We ran r2SCAN on AgScTe$_{2}$ (space group #113) and found that its magnetic moment is 0.0 μB per atom. When rhombohedral Bi is calculated with r2SCAN+rVV10, the magnetic moment is 0.0 μB per atom.